First-principles data

1. Ge<sub>2</sub>NbPd<sub>3</sub> (P6<sub>3</sub>/mmc, no. 194): AM05 cell volume (Z = 2) 181.7 Å³, volume per atom 15.14 Å³
2. GeHf<sub>2</sub>Os<sub>3</sub> (R-3m, no. 166): r²SCAN cell volume (hexagonal axes) 295.6 Å³, number of atoms in the cell 18
3. GaIn<sub>5</sub>P<sub>6</sub> (Cm, no. 8): PET-MAD-S 1.6 (machine-learned potential) cell volume 593.7 Å³, number of formula units Z 2
4. CsLuSe<sub>2</sub> (P6<sub>3</sub>/mmc, no. 194): r²SCAN cell volume 249.4 Å³, number of formula units Z 2